{"formula": "Ag2Al3", "sg": "R-3m, rhombohedral", "xc": "r²SCAN", "E_hull [meV per atom]": 16, "crystal binding energy relative to isolated atoms [eV per atom]": 3.32, "DOS at the Fermi level [per eV per atom]": 0.27, "band value of the electronic specific heat coefficient [mJ/(mol K²)]": 3.15, "density ρ [g/cm³]": 6.01}
{"formula": "La4Cu3O4Se4", "sg": "I-42m", "xc": "r²SCAN", "E_hull [meV per atom]": 1, "crystal binding energy relative to isolated atoms [eV per atom]": 5.61, "DOS at the Fermi level [per eV per atom]": 0.35, "band value of the electronic specific heat coefficient [mJ/(mol K²)]": 12.3, "density ρ [g/cm³]": 6.52}
{"formula": "InIrO", "sg": "R-3, rhombohedral", "xc": "PET-MAD, harmonic, at constant volume, on a structure that the potential relaxed and DFT didn't", "harmonic heat capacity at 298 K by a learned potential [J/(mol K)]": 65.4}
{"formula": "AgCu3Pd4O12", "sg": "Im-3", "xc": "r²SCAN", "E_hull [meV per atom]": 58, "crystal binding energy relative to isolated atoms [eV per atom]": 3.74, "DOS at the Fermi level [per eV per atom]": 0.33, "band value of the electronic specific heat coefficient [mJ/(mol K²)]": 15.6, "density ρ [g/cm³]": 7.38}
{"formula": "zirconium pentatelluride (ZrTe5)", "sg": "Cmcm, orthorhombic", "xc": "r²SCAN+rVV10", "phonon entropy S_ph(50 K) [J/(mol K)]": 51.0, "phonon entropy S_ph(100 K) [J/(mol K)]": 119.4, "phonon entropy S_ph(200 K) [J/(mol K)]": 210.6, "phonon entropy S_ph(298 K) [J/(mol K)]": 267.6, "phonon entropy S_ph(600 K) [J/(mol K)]": 370.2, "phonon entropy S_ph(1000 K) [J/(mol K)]": 446.4, "observed": "standard entropy = 265.7 J/(mol K) (298.15 K)"}
{"formula": "LaY2Sn7", "sg": "Cmmm", "xc": "r²SCAN", "E_hull [meV per atom]": 33, "crystal binding energy relative to isolated atoms [eV per atom]": 4.07, "DOS at the Fermi level [per eV per atom]": 0.38, "band value of the electronic specific heat coefficient [mJ/(mol K²)]": 8.9, "density ρ [g/cm³]": 7.08, "ΔE_f with SOC [eV per atom]": -0.576}
{"formula": "VHfTaS6", "sg": "R3", "xc": "PBEsol+DMFT", "Sommerfeld coefficient [mJ/(mol K²)]": 92.97}
{"formula": "Pt3Cu2In", "sg": "Cmmm, orthorhombic", "xc": "r²SCAN", "E_hull [meV per atom]": 17, "crystal binding energy relative to isolated atoms [eV per atom]": 4.88, "DOS at the Fermi level [per eV per atom]": 0.32, "band value of the electronic specific heat coefficient [mJ/(mol K²)]": 4.44, "density ρ [g/cm³]": 15.55, "ΔE_f with SOC [eV per atom]": -0.313}
{"formula": "Ag2NiMnO4", "sg": "P2/c, monoclinic", "xc": "harmonic phonons (r²SCAN+U, with PBEsol+U's Born charges)", "upper limit over lower limit of the lowest-frequency gap in the r2SCAN+U phonon spectrum (set to 1 without a gap)": 1, "vibrational zero-point energy at the r2SCAN+U level [meV per atom]": 62.1, "r2SCAN+U vibrational entropy S_vib at 298 K [J/(mol K)]": 169.6, "C_V at 298 K (harmonic, r²SCAN+U) [J/(mol K)]": 156.8}
{"formula": "amorphous Hf0.55Si0.36Ta0.09O2.04", "xc": "r²SCAN+rVV10", "remark": "a learned potential made the glass", "vibrational entropy at 300 K [k_B per atom]": 2.21, "ZPVE [meV per atom]": 80.9}
{"formula": "Ba2BiNiO6", "sg": "Fm-3m, cubic", "xc": "r²SCAN+U", "E_hull [meV per atom]": 67, "DOS at the Fermi level [per eV per atom]": 0.18, "band value of the electronic specific heat coefficient [mJ/(mol K²)]": 4.3, "density ρ [g/cm³]": 7.65, "ΔE_f with SOC [eV per atom]": -1.867}
{"formula": "(100) GdFe2B2 surface", "sg": "I4/mmm, tetragonal", "case": "5.4 Å thin film", "xc": "PBEsol+DMFT", "Sommerfeld coefficient [mJ/(mol K²)]": 38.375}
{"formula": "Sc4IrIn3", "sg": "P4/mmm, tetragonal", "xc": "r²SCAN", "E_hull [meV per atom]": 5, "crystal binding energy relative to isolated atoms [eV per atom]": 4.50, "DOS at the Fermi level [per eV per atom]": 0.46, "band value of the electronic specific heat coefficient [mJ/(mol K²)]": 8.64, "density ρ [g/cm³]": 7.12, "ΔE_f with SOC [eV per atom]": -0.693}
{"formula": "V3Mn4Ga", "sg": "R-3m, rhombohedral", "case": "constrained to the V3Mn4Si lattice", "xc": "PBEsol+DMFT", "Sommerfeld coefficient [mJ/(mol K²)]": 27.904}
{"formula": "Hf2RuN3", "sg": "I4/mmm", "xc": "PBEsol+DMFT", "Sommerfeld coefficient [mJ/(mol K²)]": 3.174}
{"formula": "orthorhombic NiGe", "sg": "Pnma", "xc": "r²SCAN", "C_V at 50 K [J/(mol K)]": 10.2, "C_V at 100 K [J/(mol K)]": 28.8, "C_V at 200 K [J/(mol K)]": 42.6, "C_V at 298 K [J/(mol K)]": 46.4, "C_V at 600 K [J/(mol K)]": 49.0, "C_V at 1000 K [J/(mol K)]": 49.6}
{"formula": "amorphous Ti0.8Nb0.14Pb0.06Ox", "xc": "r²SCAN+rVV10", "remark": "a learned potential made the glass", "vibrational entropy at 300 K [k_B per atom]": 2.16, "ZPVE [meV per atom]": 72.8}
{"formula": "La3Ni3Ge", "sg": "C2/m", "xc": "r²SCAN", "E_hull [meV per atom]": 99, "crystal binding energy relative to isolated atoms [eV per atom]": 4.64, "DOS at the Fermi level [per eV per atom]": 0.90, "band value of the electronic specific heat coefficient [mJ/(mol K²)]": 14.77, "density ρ [g/cm³]": 7.22}
{"formula": "BaMnBiF", "sg": "P4/nmm", "xc": "r²SCAN+rVV10", "phonon entropy S_ph(50 K) [J/(mol K)]": 25.2, "phonon entropy S_ph(100 K) [J/(mol K)]": 64.4, "phonon entropy S_ph(200 K) [J/(mol K)]": 122.0, "phonon entropy S_ph(298 K) [J/(mol K)]": 159.6, "phonon entropy S_ph(600 K) [J/(mol K)]": 227.6, "phonon entropy S_ph(1000 K) [J/(mol K)]": 278.4}
{"formula": "Mo2AuC", "sg": "R-3m", "xc": "PBEsol+DMFT", "Sommerfeld coefficient [mJ/(mol K²)]": 7.132}
{"formula": "Yb6Cl13", "sg": "C2/c, monoclinic", "xc": "r²SCAN", "E_hull [meV per atom]": 0.0, "crystal binding energy relative to isolated atoms [eV per atom]": 4.18, "DOS at the Fermi level [per eV per atom]": 1.08, "band value of the electronic specific heat coefficient [mJ/(mol K²)]": 48.4, "density ρ [g/cm³]": 5.39, "ΔE_f with SOC [eV per atom]": -2.643, "observed": "density = 5.34 g/cm³ (X-ray density)"}
{"formula": "Hf3TaSb", "sg": "C2/m", "xc": "r²SCAN", "E_hull [meV per atom]": 102, "crystal binding energy relative to isolated atoms [eV per atom]": 6.17, "DOS at the Fermi level [per eV per atom]": 0.76, "band value of the electronic specific heat coefficient [mJ/(mol K²)]": 9.00, "density ρ [g/cm³]": 13.3, "ΔE_f with SOC [eV per atom]": -0.253}
{"formula": "C54 titanium digermanide (TiGe2)", "sg": "Fddd, orthorhombic", "case": "(001) biaxial strain, ε = -0.5%", "xc": "PBEsol+DMFT", "Sommerfeld coefficient [mJ/(mol K²)]": 2.910}
{"formula": "La2Pd6B", "sg": "R-3m, rhombohedral", "xc": "r²SCAN", "E_hull [meV per atom]": 10, "crystal binding energy relative to isolated atoms [eV per atom]": 5.06, "DOS at the Fermi level [per eV per atom]": 0.26, "band value of the electronic specific heat coefficient [mJ/(mol K²)]": 5.40, "density ρ [g/cm³]": 9.79}